Calculated properties

We ran GGA-PBEsol on Fe$_5$PtCoNi$_3$ [P4mm, no. 99] (+1.6% biaxial strain parallel to (001), zero out-of-plane strain) and found that its magnetic moment per atom is 1.72 μB/atom.

When LiSrCeS3 [Pnma] is calculated with r²SCAN, the E$_{form}$ is -2.22 eV per atom.

When NaCuC$_2$ [P4/mmm, no. 123] is calculated with r2SCAN shifted to the HSE06 gap, the n(E ⊥ c) at 589 nm is 1.93 and the refractive index n$_c$ at 589 nm is 2.84.

We ran a photovoltaic cell's simulation (drift-diffusion, with HSE06's gap and AMSET on r2SCAN's bands) on AgCd2AlS4 [Pmn21] (light: 638, lifetime: 1, gap: HSE06, bands: semilocal) and found that its power conversion efficiency under 638 nm laser illumination is 0.00 %.

We ran r2SCAN+rVV10 on Y$_5$RuSb$_2$ [Pnma, no. 62] and found that its DOS at E$_F$ with SOC is 0.73 per eV per atom.

We ran r²SCAN on Mg6GaGe2 [Immm] (remark: metallic, and in good metals electrons carry most of the heat) and found that its bulk modulus divided by modulus of rigidity is 1.33, its v$_l$ is 5.84 km s⁻¹, its transverse sound velocity is 3.58 km s⁻¹, its average sound velocity is 3.96 km s⁻¹, its Debye temperature (Θ$_D$) is 422 K and its κ$_{min}$ is 0.93 W/mK.

When Lu$_4$Ir$_2$AgAuC$_2$ [I4/mmm, no. 139] (under +1.12% shear between [100] and [001]) is calculated with MVS, the density of states within about 0.2 eV of the Fermi energy is 0.238 states/eV per atom.

We ran r²SCAN on Cr$_2$Co$_3$Zn [P4/mmm, no. 123] and found that its small-sphere absorption in water over the 400–700 nm range is 8.3 μm²/μm³ and its small-sphere absorption in water over the 700–1350 nm range is 3.5 μm²/μm³.

When CoGaTeO$_6$ [P4$_2$nm, no. 102] (T = 600 K) is calculated with r2SCAN+U, the cubic anharmonic force as a percentage of the harmonic force at classical thermal displacements is 17, the % of heat-carrying phonon scattering from 4ph processes is 6 and the tunnelling contribution as a percentage of thermal conductivity is 4.

We ran r²SCAN on a (10$\bar{1}$0) slab of RuAl$_6$Si$_2$ [P$\bar{6}$2m, no. 189] (5.8 Å slab) and found that its density of states within about 0.2 eV of the Fermi energy is 0.278 states/eV per atom.

When Cu2CdGeS4 [I-42m] is calculated with r²SCAN, the wavenumber shift per unit pressure of the highest-lying mode is 7.3 cm-1/GPa, the Grueneisen coefficient of the highest-lying vibrational mode is 1.51, the minimum of −∂ln ω$_i$/∂ln V over modes with ω$_i$ ≥ 50 cm-1 is -1.6 and the bulk modulus (K) is 77 GPa.

We ran HSE on Ag$_3$VS$_4$ [Pmn2$_1$, no. 31] and found that its ε$_∞$ is 8.29, its optical index n is 2.88, its Δn is 0.128, its below-gap reflectance is 0.235 and its electronic polarizability α$_e$ is 29.9 Å³ per formula unit.

We ran r2SCAN+rVV10 on LiSc(IO$_3$)$_4$ [P$\bar{1}$, no. 2] and found that its average Li Bader charge is 0.92 e, its average Sc Bader charge is 2.17 e, its average I Bader charge is 2.74 e and its average O Bader charge is -1.17 e.

We ran r²SCAN on potassium ethanedioate [Pbam, no. 55] and found that its E above hull is 33 meV/atom, its cohesive energy E$_c$ is 5.22 eV per atom and its ρ is 2.43 g/cm^3.

When MnAl2TiO6 [R3] is calculated with r2SCAN+U, the volume per atom is 9.5 Å^3/atom.

We ran phonons alone in r2SCAN, at 300 K on La$_3$Mg$_7$Tl$_4$ [Immm, no. 71] and found that its electron λ$_{mfp}$ (300 K, r2SCAN) is 5.2 nm.

When L12 TiIr3 [Pm-3m] (-2% biaxial strain in the (111) plane) is calculated with WC, the density of states within about 0.2 eV of the Fermi energy is 0.653 states/eV per atom and the avg. Fermi velocity v$_F$ is 5.026 10⁵ m/s.

When Sc2PtCuAl4 [Amm2] is calculated with r²SCAN, the single-crystal elastic constant C44 is 65.5 GPa, the single-crystal elastic constant C55 is 76.4 GPa and the single-crystal elastic constant C66 is 109 GPa.

We ran r²SCAN on Hf$_4$AuInC$_2$ [P$\bar{6}$m2, no. 187] and found that its hafnium 5d density of states at the Fermi energy per eV per hafnium atom is 0.84, its gold 5d density of states at the Fermi energy per eV per gold atom is 0.12, its indium 5s density of states at the Fermi energy per eV per indium atom is 0.028, its indium 5p density of states at the Fermi energy per eV per indium atom is 0.23 and its carbon 2p density of states at the Fermi energy per eV per carbon atom is 0.14.

When BaMg$_2$O$_3$ [Immm, no. 71] (biaxial ε$_∥$ = -2.25%, (010) plane) is calculated with LDA, the calculated bandgap is 3.08 eV.

We ran r²SCAN on Sc$_2$ZrIr$_3$ [P4/mmm, no. 123] and found that its ρλ product along the least favorable axis is 25.8 ×10⁻¹⁶ Ω m².

We ran r²SCAN on a (11$\bar{2}$0) slab of Mn$_4$NiAuN$_2$ [P$\bar{6}$m2, no. 187] (5.6 Å slab) (remark: doubtful) and found that its work function is 4.04 eV.

When SrFeOS [P2$_1$/m, no. 11] is calculated with r²SCAN, the mean local plus induced spin moment per Fe atom is 4 Bohr magnetons.

When Ni$_2$VSi$_3$ [P$\bar{4}$m2, no. 115] is calculated with AM05, the volume per atom is 13.1 Å^3/atom.

We ran r²SCAN on HfVSi [P4/nmm, no. 129] and found that its plasma frequency is 3.9 eV, its r.m.s. band velocity at the Fermi level is 0.49 ×10⁶ m/s, its total density of states at E$_F$ (spin up + spin down) is 0.37 per eV per atom, its electron-phonon coupling parameter λ$_{ep}$ is 0.19, its transport electron-phonon coupling constant is 0.21 and its median phonon energy weighted by α_tr²F(ω)/ω is 28 meV.

We ran r2SCAN+rVV10 with HSE06 band edges on As on Al's site in Al2SbAs [I-42d] and found that its unpaired electron count at charge +2 is 0.00, its unpaired electron count at charge +1 is 1 and its unpaired electron count at charge 0 is 0.00.

We ran r2SCAN+rVV10 on Tl$_2$PbIn$_2$Cl$_6$ [C2/m, no. 12] and found that its E$_{form}$ is -1.14 eV per atom.

We ran r2SCAN+rVV10 on K3Tl2US6 [P-1] and found that its effective hole mass along a direction 3° from the a axis is 11 m0.

We ran r2SCAN with HSE06 band edges on S$_\text{i}$ in Cd$_3$BeS$_4$ [I$\bar{4}$2m, no. 121] and found that its unpaired electron count at charge +2 is 0.00, its unpaired electron count at charge +1 is 1 and its unpaired electron count at charge 0 is 0.00.

We ran GGA-PBEsol on Sr$_5$Al [R32, no. 155] and found that its unscreened plasma energy averaged over polarisation directions is 1.914 eV, its in-plane Drude plasma frequency is 1.762 eV, its c-axis Drude plasma frequency is 2.187 eV, its directionally averaged resistivity–mean free path product is 26.53 10⁻¹⁶ Ω m², its (ρλ)_ab is 34.15 10⁻¹⁶ Ω m² and its bulk resistivity × MFP, c direction is 18.34 10⁻¹⁶ Ω m².

When Bi$_5$SiS$_5$ [C2/m, no. 12] is calculated with TM, the density of states within about 0.4 eV of the Fermi energy is 0.362 states/eV per atom.

We ran r2SCAN with HSE06 band edges on the V$_3$Si/AlN(0001) interface (remark: this method failed its lab check) and found that its n-SBH is 1.68 eV and its p-SBH is 3.93 eV.